DFT results

compound, space group, system, functional, result
thallium oxide Tl2O3, "Ia-3, no. 206", -, r2SCAN, average Tl Bader charge 1.61 e; average O Bader charge -1.07 e
tantalum tungsten boride TaW2B4, "Immm, no. 71", sheared by +3.38% between the [100] and [010] axes, EV93, density of states within about 0.2 eV of the Fermi energy 0.307 states/eV per atom
Sr2NiIr3As4, P-4m2, -, r2SCAN, absolute value of the nuclear quadrupole coupling constant of nickel 4.40 MHz; frequency of the uppermost Ni NQR line 2.20 MHz
Mg2HfTiP2N2, "P-1, no. 2", -, MACE-MPA-0 (machine-learned potential), V/N 14.7 Å³ per atom
GdPd2Al3, P6/mmm, -, r2SCAN, net magnetization 0.00 Bohr magnetons per atom
Ni4PdN, C2/c, -, r2SCAN, "ħω_p 2.39 eV; RMS Fermi velocity 1.69 ×10⁵ m/s; resistivity–mean free path product (ρλ) 16.0 ×10⁻¹⁶ Ω m²; ħω_p,min 1.93 eV; ωp,max 2.68 eV; best-axis ρλ 13.3 ×10⁻¹⁶ Ω m²"
PbBiO(AsO4), "C2/m, no. 12", -, HSE06, electronic dielectric constant 4.44; refraction index 2.11; optical anisotropy Δn 0.102; optical reflectivity at photon energies below Eg 0.127; clamped-ion polarisability 15.4 Å³ per formula unit
barium silver cobalt fluoride Ba2AgCo3F12, "C2/m, no. 12", -, r²SCAN+U, energy above the hull (EAH) 51 meV/atom; ρ 5.15 g/cm³